DFT (r2SCAN) gives Ba2Ga4In3Zn (space group P-4m2, tetragonal) an ε″ (interband, 3 eV) of 16 and an ε″ (interband, 5 eV) of 4.7.
DFT (r2SCAN) predicts that Al2NOTi4 (space group P-3m1, trigonal) has an ε″ (interband, 3 eV) of 13 and an ε″ (interband, 5 eV) of 12.
DFT (r2SCAN) predicts that AgNi2Y2 (space group Cmmm, orthorhombic) has an ε″ (interband, 0.5 eV) of 68, an ε″ (interband, 0.75 eV) of 35, an ε″ (interband, 1 eV) of 28, an ε″ (interband, 1.25 eV) of 23, an ε″ (interband, 1.5 eV) of 23 and an ε″ (interband, 2 eV) of 17.
DFT (r2SCAN) gives IrRhSiZn (space group F-43m, cubic) an ε″ (interband, 3 eV) of 14 and an ε″ (interband, 5 eV) of 7.4.
DFT (r2SCAN) gives Al2FeRh (space group I4/mmm, tetragonal) an ε″ (interband, 0.5 eV) of 16, an ε″ (interband, 0.75 eV) of 24, an ε″ (interband, 1 eV) of 28, an ε″ (interband, 1.25 eV) of 30, an ε″ (interband, 1.5 eV) of 36 and an ε″ (interband, 2 eV) of 21.
DFT (r2SCAN) predicts that Al2Ga4Mg3 (space group C2/m, monoclinic) has an ε″ (interband, 3 eV) of 21 and an ε″ (interband, 5 eV) of 3.5.
DFT (r2SCAN) predicts that Cr2PtRh (space group I-4m2, tetragonal) has an ε″ (interband, 3 eV) of 18 and an ε″ (interband, 5 eV) of 7.6.
DFT (r2SCAN) gives AuIn2 (space group C2/m, monoclinic) an ε″ (interband, 3 eV) of 10 and an ε″ (interband, 5 eV) of 3.1.
DFT (r2SCAN) predicts that CGe2La3Y (space group Immm, orthorhombic) has an ε″ (interband, 0.5 eV) of 26, an ε″ (interband, 0.75 eV) of 21, an ε″ (interband, 1 eV) of 18, an ε″ (interband, 1.25 eV) of 19, an ε″ (interband, 1.5 eV) of 17 and an ε″ (interband, 2 eV) of 13.
DFT (r2SCAN) gives Y4HfIr5 (space group P4/mmm) an ε″ (interband, 0.5 eV) of 109, an ε″ (interband, 0.75 eV) of 61, an ε″ (interband, 1 eV) of 41, an ε″ (interband, 1.25 eV) of 29, an ε″ (interband, 1.5 eV) of 18 and an ε″ (interband, 2 eV) of 11.
DFT (r2SCAN) gives BaSrAgGe (space group F-43m) an ε″ (interband, 3 eV) of 7.6 and an ε″ (interband, 5 eV) of 5.3.
DFT (r2SCAN) gives Ga2Nb3 (space group P4/mbm, tetragonal) an ε″ (interband, 0.5 eV) of 48, an ε″ (interband, 0.75 eV) of 39, an ε″ (interband, 1 eV) of 31, an ε″ (interband, 1.25 eV) of 29, an ε″ (interband, 1.5 eV) of 25 and an ε″ (interband, 2 eV) of 20.
r2SCAN+rVV10 gives KU2Se6 (space group Immm) an ε″ (interband, 0.5 eV) of 7.0, an ε″ (interband, 0.75 eV) of 7.8, an ε″ (interband, 1 eV) of 8.1, an ε″ (interband, 1.25 eV) of 5.1, an ε″ (interband, 1.5 eV) of 3.4 and an ε″ (interband, 2 eV) of 4.3.
DFT (r2SCAN) gives AgAl2Au2MgY3 (space group Amm2, orthorhombic) an ε″ (interband, 3 eV) of 12 and an ε″ (interband, 5 eV) of 6.5.
DFT (r2SCAN) predicts that Al3La2Zn5 (space group Ibam, orthorhombic) has an ε″ (interband, 3 eV) of 15 and an ε″ (interband, 5 eV) of 8.1.
DFT (r2SCAN) gives BiPd8Zn2 (space group C2/m, monoclinic) an ε″ (interband, 0.5 eV) of 93, an ε″ (interband, 0.75 eV) of 61, an ε″ (interband, 1 eV) of 40, an ε″ (interband, 1.25 eV) of 30, an ε″ (interband, 1.5 eV) of 26 and an ε″ (interband, 2 eV) of 19.
DFT (r2SCAN) gives Ge3Ru2Tb3 (space group Cmcm, orthorhombic) an ε″ (interband, 3 eV) of 13 and an ε″ (interband, 5 eV) of 8.9.
DFT (r2SCAN) gives AgPd7 (space group Fm-3m, cubic) an ε″ (interband, 0.5 eV) of 64, an ε″ (interband, 0.75 eV) of 49, an ε″ (interband, 1 eV) of 33, an ε″ (interband, 1.25 eV) of 28, an ε″ (interband, 1.5 eV) of 24 and an ε″ (interband, 2 eV) of 16.
DFT (r2SCAN) gives MoNiPd4 (space group P2/m, monoclinic) an ε″ (interband, 3 eV) of 16 and an ε″ (interband, 5 eV) of 6.0.
DFT (r2SCAN) gives AgBaIn2Pb (space group I4mm, tetragonal) an ε″ (interband, 3 eV) of 11 and an ε″ (interband, 5 eV) of 3.7.
DFT (r2SCAN) gives Ag2Sn2Sr (space group C2/m, monoclinic) an ε″ (interband, 0.5 eV) of 21, an ε″ (interband, 0.75 eV) of 16, an ε″ (interband, 1 eV) of 10, an ε″ (interband, 1.25 eV) of 9.1, an ε″ (interband, 1.5 eV) of 8.1 and an ε″ (interband, 2 eV) of 11.
DFT (r2SCAN) gives CoGa5Sr (space group P4/mmm, tetragonal) an ε″ (interband, 3 eV) of 15 and an ε″ (interband, 5 eV) of 5.2.
DFT (r2SCAN) gives ordered LiMg0.5Hg1.5 (space group P4/mmm, tetragonal) an ε″ (interband, 3 eV) of 3.6 and an ε″ (interband, 5 eV) of 2.1.
DFT (r2SCAN) predicts that Hf2CuBi (space group P21/m) has an ε″ (interband, 0.5 eV) of 30, an ε″ (interband, 0.75 eV) of 30, an ε″ (interband, 1 eV) of 23, an ε″ (interband, 1.25 eV) of 17, an ε″ (interband, 1.5 eV) of 15 and an ε″ (interband, 2 eV) of 17.